{"formula": "Li", "sg": "Fm-3m", "xc": "r2SCAN meta-GGA", "electron-phonon coupling strength": 0.37, "superconducting transition temperature [K]": 0.16, "Tc^aniso [K]": 0.17, "critical temperature Tc estimated with McMillan's equation [K]": 0.20, "Tc^AD [K]": 0.20, "superconducting gap parameter Δ [meV]": 0.024, "measured": "Li (phase not stated): electron–phonon coupling constant = 0.4 (recommended thermodynamic lambda), superconducting temperature = 0.0004 K (approximate, ambient pressure)"}
{"formula": "ZrTiN", "sg": "Pmmn, #59", "xc": "r2SCAN meta-GGA", "electron-phonon coupling strength": 0.58, "Σλ_ν/λ for the three lowest phonon branches (ν = 1–3) [%]": 32, "superconducting transition temperature [K]": 3.3, "Tc^aniso [K]": 3.9, "critical temperature Tc estimated with McMillan's equation [K]": 3.7, "Tc^AD [K]": 3.8}
{"formula": "YMg2Pd5", "sg": "I4/mmm, #139", "xc": "r2SCAN meta-GGA", "electron-phonon coupling strength": 0.15, "Σλ_ν/λ for the three lowest phonon branches (ν = 1–3) [%]": 27, "superconducting transition temperature [K]": 0.00, "Tc^aniso [K]": 0.00, "electronic heat capacity coefficient renormalised by electron-phonon coupling [mJ/(K² mol of formula units)]": 6.1, "density of states at the Fermi level for both spins [per eV per atom]": 0.28}
{"formula": "Li2IrIn", "sg": "F-43m, #216", "xc": "r2SCAN meta-GGA", "electron-phonon coupling strength": 0.27, "Σλ_ν/λ for the three lowest phonon branches (ν = 1–3) [%]": 60, "superconducting transition temperature [K]": 0.00, "Tc^aniso [K]": 0.00, "electronic heat capacity coefficient renormalised by electron-phonon coupling [mJ/(K² mol of formula units)]": 3.5, "density of states at the Fermi level for both spins [per eV per atom]": 0.29}
{"formula": "orthorhombic Pd2Sn", "xc": "PBEsol+SOC", "electron-phonon coupling strength": 0.35, "Σλ_ν/λ for the three lowest phonon branches (ν = 1–3) [%]": 29, "superconducting transition temperature [K]": 0.00, "Tc^aniso [K]": 0.00, "electronic heat capacity coefficient renormalised by electron-phonon coupling [mJ/(K² mol of formula units)]": 3.7, "density of states at the Fermi level for both spins [per eV per atom]": 0.39, "measured": "superconducting temperature = 0.41 K (C37)"}